DFT results

Calculations on tetragonal Pt5Sn2 [P4/mmm, #123] (-1% [110] uniaxial strain) with HSE06 yield an average DOS within approximately ±0.2 eV of the Fermi level of 0.163 states/eV per atom. Calculations on Pd5Cu2Sb [I4/mmm] with LDA yield an average DOS within approximately ±0.2 eV of the Fermi level of 0.453 states/eV per atom. Calculations on the hexagonal V4ZnAlC2 (11-20) surface [P-6m2, #187] (d_slab = 7.2 Å) with PBEsol yield an average DOS within approximately ±0.2 eV of the Fermi level of 0.829 states/eV per atom. With PBEsol, we obtain for hexagonal ZrNi2Hg3 [P6/mmm, #191] an average DOS within approximately ±0.2 eV of the Fermi level of 0.740 states/eV per atom, an arithmetic mean of the Voigt and Reuss shear moduli of 34.80 GPa, a VRH Young's modulus of 95.86 GPa, a C11 of 162.2 GPa, a C12 of 119.0 GPa and a C13 of 103.7 GPa. With HISS, we obtain for HfCr3C2N2 [C2/m] an average DOS within approximately ±0.2 eV of the Fermi level of 0.125 states/eV per atom. Calculations on NpPt [Cmcm] (+3% biaxial strain in the (001) plane) with optB88-vdW+SOC yield an average DOS within approximately ±0.2 eV of the Fermi level of 2.768 states/eV per atom, a largest on-site spin moment of 3.236 μB and a largest orbital moment magnitude on any atom of 3.226 μB. With LDA, we obtain for rhombohedral Hf3ZrCN2 [R3m, #160] an average DOS within approximately ±0.2 eV of the Fermi level of 0.561 states/eV per atom. With LDA, we obtain for the cubic TiRuCoAl (110) surface [F-43m, #216] (d_slab = 8.3 Å) an average DOS within approximately ±0.2 eV of the Fermi level of 0.571 states/eV per atom. Calculations on a (100) film of Sr2Pd2Ga (about 10 Å thick (on the ordered crystal's own axes), with Ba for the outermost Sr) with HSE06 yield an average DOS within approximately ±0.2 eV of the Fermi level of 0.466 states/eV per atom. With PBEsol, we obtain for trigonal MoCoNi [P3m1, #156] an average DOS within approximately ±0.2 eV of the Fermi level of 1.163 states/eV per atom, a mean Fermi speed of 2.990 10⁵ m/s, a spin polarisation of the electronic states near the Fermi level of -5.19 % and a largest on-site spin moment of 0.830 μB. Calculations on the full-Heusler NbNi2Sn (110) surface (d_slab = 13.0 Å) with r2SCAN+rVV10 yield an average DOS within approximately ±0.2 eV of the Fermi level of 0.537 states/eV per atom. Calculations on cubic TiCuRhGa [F-43m, #216] with PBEsol yield an average DOS within approximately ±0.2 eV of the Fermi level of 0.805 states/eV per atom, a mean Fermi speed of 2.817 10⁵ m/s, an arithmetic mean of the Voigt and Reuss shear moduli of 36.73 GPa, a VRH Young's modulus of 103.2 GPa, an unscreened plasma energy averaged over polarisation directions of 3.725 eV and a (ρλ)_avg over directions of 10.85 10⁻¹⁶ Ω m².